Simulation summary

Within SOGGA, TaRuCoAl (Pmmm) is found to have an average volume per atom of 14 A^3/atom.
Within r2SCAN+rVV10, HgCdS₂ (P3m1) is found to have a phonon cut-off frequency ν_max of 298 cm-1, a highest long-wavelength LO phonon frequency ω_LO of 297 cm-1, a mean vibrational frequency of 161 cm-1, a first-moment Debye temperature of 309 K, a largest gap in the vibrational density of states (VDOS) of 60 cm-1 and a zero-point energy (ZPE) of 30.0 meV atom⁻¹.
Within r2SCAN meta-GGA, LiMgPtGe (F4̄3m) is found to have a DOS at E_F of 0.28 per eV per atom.
Within DFT (PBEsol), LaTa2Ge2 (I4/mmm) is found to have a density of states N(E) averaged over approximately E_F ± 0.2 eV of 0.331 states/eV per atom.